First-principles data

- GeSiC2 [R3m]: DFT-PBE unit cell volume (hexagonal axes) 141.7 Å³, number of formula units Z 3
- CsTaO(OH)4 [Imm2, no. 44]: DFT-r2SCAN unit cell volume 251.0 Å³, number of atoms in the cell 22, volume per atom 11.41 Å³
- Ta2CrC3 [P-3m1, no. 164]: PET-OMat-S (machine-learned potential) unit cell volume 62.59 Å³, number of formula units Z 1
- NdMnB4 [Pbam, no. 55]: DFT-r2SCAN unit cell volume 251.8 Å³, number of formula units Z 4
- beta-W: EAM (force field) unit cell volume (8 atoms) 122.0 Å³, volume per atom 15.25 Å³
- Li2C2O4·8H2O [P-1, no. 2]: r2SCAN+rVV10 unit cell volume 241.9 Å³, number of atoms in the cell 32, volume per atom 7.560 Å³
- rock-salt ZrN [Fm-3m]: TPSS unit cell volume 96.82 Å³, number of formula units Z 4, volume per atom 12.10 Å³
- MgZr3Cu4 [R-3m, no. 166]: DFT-PBE unit cell volume (hexagonal axes, 24 atoms) 409.2 Å³, volume per atom 17.05 Å³
- cubic Cu2Te: PBE+D4 unit cell volume (Z = 4) 229.0 Å³
- ScTi3N4 [Pm-3m, no. 221]: PET-OMat-S (machine-learned potential) unit cell volume 80.23 Å³, number of atoms in the cell 8
- SnWSe5 [I4mm, no. 107]: DFT-PBEsol unit cell volume (Z = 2) 630.4 Å³
- Zr2TaGe2 [P4/mbm]: SevenNet-0 (machine-learned potential) unit cell volume 186.2 Å³, number of formula units Z 2
- CaMgSn [P4/nmm, no. 129]: DFT-r2SCAN unit cell volume (Z = 2) 164.8 Å³
- EuSiN2 [P3m1, no. 156]: DFT-PBE unit cell volume (Z = 1) 56.19 Å³, volume per atom 14.05 Å³
- Ge2BiGaSe5 [Cm, no. 8]: DFT-PBEsol unit cell volume 468.2 Å³, number of atoms in the cell 18
- In2SnTe [I-42d, no. 122]: r2SCAN+rVV10 unit cell volume 575.8 Å³, number of formula units Z 4
- Ti3NbAl4 [C2/m, no. 12]: DFT-r2SCAN unit cell volume 258.8 Å³, number of formula units Z 2
- PuVCl6 [C2/m, no. 12]: r2SCAN+U+rVV10 unit cell volume (Z = 2) 413.8 Å³, volume per atom 25.86 Å³
- SC16 AlAs: DFT (LDA) unit cell volume (16 atoms) 327.2 Å³
- cubic SrHfO3 [Pm-3m]: SevenNet-l3i5+D3(BJ) (machine-learned potential) unit cell volume (Z = 1) 69.89 Å³
- Sr2LaNbO6 [C2/m, no. 12]: SevenNet-l3i5+D3(BJ) (machine-learned potential) unit cell volume (20 atoms) 305.5 Å³
- Ca3Au2Ge3 [Cmcm, no. 63]: DFT-r2SCAN unit cell volume (32 atoms) 706.2 Å³, volume per atom 22.07 Å³
- Ge4Si [I4/mmm, no. 139]: DFT (LDA) unit cell volume 178.7 Å³, number of formula units Z 2, volume per atom 17.87 Å³
- Y3Co2Pd [P4/mmm, no. 123]: DFT-PBEsol unit cell volume (Z = 1) 113.3 Å³, volume per atom 18.88 Å³
- TaCo5 [P-62m, no. 189]: DFT-r2SCAN unit cell volume 69.94 Å³, number of atoms in the cell 6, volume per atom 11.66 Å³
- Ir4HgTl3 [P4/mmm, no. 123]: MACE-MPA-0 (machine-learned potential) unit cell volume 144.1 Å³, number of atoms in the cell 8, volume per atom 18.01 Å³
- CdAg2Sn [Fm-3m, no. 225]: DFT-PBEsol unit cell volume (Z = 4) 313.8 Å³
- Ba2BiSbO6 [R-3]: vdW-DF unit cell volume (hexagonal axes) 514.8 Å³, number of atoms in the cell 30
- ordered Ba0.9Sr0.1TiO3 [P4, no. 75]: DFT-PBE unit cell volume 662.5 Å³, number of atoms in the cell 50
- Cs2PdCl6 [Fm-3m, no. 225]: PET-OMAD-S (machine-learned potential) unit cell volume (Z = 4) 1052 Å³, volume per atom 29.23 Å³
- vacancy-ordered double perovskite Cs2PdBr6: r2SCAN+rVV10 unit cell volume 1178 Å³, number of atoms in the cell 36
- RhCu2Al2 [P3m1]: PET-MAD-S 1.6 (machine-learned potential) unit cell volume (5 atoms) 71.47 Å³